| Crystal | Symmetry | Functional | E_form [eV atom⁻¹] |
|---|---|---|---|
| PbS2 | No. 164 | HSE06+D3 | -0.01 |